First-principles data

Calculations on Tl2TmNpSe4 (P2/m) with r2SCAN+rVV10 yield a hole mass (along b) of 0.25 m_e. With DFT-r2SCAN, we obtain for Li$_2$CrPoO$_6$ (R3) a hole mass (in the ab plane) of 4.8 m_e and a hole mass (along c) of 4.4 m_e.